SiGe5 in P21 | GGA-PBEsol | unit cell volume (Z = 2) 239.2 Å³ | volume per atom 19.93 Å³
cubic KAu in Fm-3m, cubic | GGA-PBEsol | volume of the conventional unit cell (Z = 4) 284.5 Å³ | volume per atom 35.56 Å³
rocksalt AgF | DFT-LDA | volume of the unit cell 109.9 Å³ | number of formula units Z 4 | volume per atom 13.74 Å³
hexagonal InBiS2 in P-6m2, hexagonal | PET-OMAD-S (machine-learned potential) | cell volume 110.3 Å³ | number of formula units Z 1
monoclinic WMo2S2Se4 in Cm, monoclinic | HSE06+D3 | unit cell volume 349.5 Å³ | number of atoms in the cell 18
hexagonal TaRhCo in P6_3/mmc, hexagonal | r²SCAN | unit cell volume (Z = 2) 81.90 Å³
orthorhombic V5BO9 in Cmc2_1, orthorhombic | PBE+U | unit-cell volume 824.4 Å³ | number of formula units Z 4
tetragonal Sc2HfAs3 in I4/mmm, tetragonal | r²SCAN | unit cell volume 241.4 Å³ | number of atoms in the cell 12
rhombohedral AgAl in R-3m, rhombohedral | GGA-PBEsol | unit cell volume (hexagonal axes) 97.09 Å³ | number of formula units Z 3
hexagonal CdZn5 in P-62m, hexagonal | PET-OMat-S (machine-learned potential) | volume of the conventional unit cell (6 atoms) 98.28 Å³
tetragonal AgIn in P4/nmm, tetragonal | MACE-MPA-0 (machine-learned potential) (remark: doubtful: it relaxed to a cell whose proportions differ from the given one's by over 8%) | conventional cell volume (Z = 2) 86.96 Å³
monoclinic WMo2SSe5 in Cm, monoclinic | rev-vdW-DF2 | volume of the unit cell 362.2 Å³ | number of atoms in the cell 18 | volume per atom 20.12 Å³
rhombohedral Hf4Zr3Ti3Cu2 in R-3m, rhombohedral | GGA-PBEsol | unit cell volume (hexagonal axes) 680.6 Å³ | number of formula units Z 3
orthorhombic Sn3GeS4Se4 in P222, orthorhombic | rVV10 | cell volume V 362.9 Å³ | number of formula units Z 1
orthorhombic RhAsSe in Pbca, orthorhombic | r²SCAN | cell volume 433.4 Å³ | number of formula units Z 8
rhombohedral CuTlC2O6 in R-3, rhombohedral | MACE-MPA-0 (machine-learned potential) | unit cell volume (hexagonal axes, Z = 3) 346.2 Å³
cubic Sr3PbO4 in Pm-3m, cubic | PBEsol+U | cell volume V 135.2 Å³ | number of formula units Z 1
cubic Al3Si in Pm-3m, cubic | r²SCAN | conventional cell volume (Z = 1) 61.28 Å³
monoclinic NbMoSe4 in Cm, monoclinic | GFN1-xTB (tight binding) | volume of the conventional unit cell 219.9 Å³ | number of atoms in the cell 12
cubic CaIn2O4 in Fd-3m, cubic | BEEF-vdW | volume of the unit cell 837.2 Å³ | number of formula units Z 8 | volume per atom 14.95 Å³
monoclinic Ta11Pd20Hg8 in Cm, monoclinic | r2SCAN+rVV10 | volume of the conventional unit cell 1353 Å³ | number of formula units Z 2
tetragonal TlInTe2 in I-4m2, tetragonal | vdW-DF3-opt1 | volume of the conventional unit cell 274.0 Å³ | number of formula units Z 2 | volume per atom 34.24 Å³
tetragonal Ba2TiSnO6 in P4/mmm, tetragonal | GGA-PBEsol | volume of the conventional unit cell (Z = 1) 132.9 Å³ | volume per atom 13.29 Å³
cubic Bi12NiO20 in I23, cubic | HSE | unit cell volume 1064 Å³ | number of formula units Z 2